Calculated properties

tetragonal Mg-Ir-Pt compound Mg4IrPt3 (No. 123) | r²SCAN | partial DOS of Ir 5d states at E_F per eV and Ir atom: 0.21 | partial DOS of Pt 5d states at E_F per eV and Pt atom: 0.14
Pt2CuAl (I4/mmm) | r²SCAN (remark: without LO-TO splitting) | highest optical phonon frequency at Γ: 282 1/cm